Computed values

Task: estimate the r²SCAN result for AsCu3S2Se2 (#5).
Answer: B/G 2.42, longitudinal sound velocity 4.73 km s⁻¹, transverse wave speed c_T 2.44 km s⁻¹, average elastic wave velocity v_m 2.73 km s⁻¹, T_Debye 301 K and minimum lattice thermal conductivity 0.73 W m-1 K-1

Q: What does B3LYP give for FeLaO3 perovskite (#62) (remark: in its own antiferromagnetic order)?
A: The magnetic moment per atom is 0.0 μB per atom.
Experimentally, it has a saturation moment per atom of 0.0088 μB (orthorhombic perovskite, single crystal, in a saturating field, weak ferromagnetic moment of canted antiferromagnet).

Task: estimate the r²SCAN result for CaGeN2 (#29).
Answer: hydrostatic piezoelectric charge coefficient 0.2 pC/N, algebraically smallest principal piezoelectric strain constant under a polar-axis field -1.5 pC/N, largest shear component of the piezoelectric tensor d_ij 3.2 pC/N, maximum thickness-shear electromechanical coupling coefficient k² 0.8 % and sensor FOM (clamped thin film) 3.9 GV/m

Q: What does GGA-PBEsol give for Sb substituting for Sn in GeSi5C5Sn (Pm) (1 in 4)?
A: The electronic DOS in a window of about ±0.4 eV centered on the Fermi energy is 0.113 states/eV per atom.